First-principles data

compound  space group  theory  result
Ga2 Sn1 Te1  #122  HSE06  calculated direct gap Eg^dir 0.70 eV; calculated band gap with SOC 0.50 eV; calculated SOC-corrected minimum direct gap 0.50 eV
Cu2MgSnTe4  Pmn21  HSE06  calculated direct gap Eg^dir 1.03 eV; calculated band gap with SOC 0.77 eV; calculated SOC-corrected minimum direct gap 0.80 eV
O7 Rb2 Ti3  #11  HSE06  calculated direct gap Eg^dir 4.76 eV; calculated band gap with SOC 4.68 eV
ZnScInSe3  Cmcm  HSE06  calculated direct gap Eg^dir 1.90 eV; calculated band gap with SOC 1.72 eV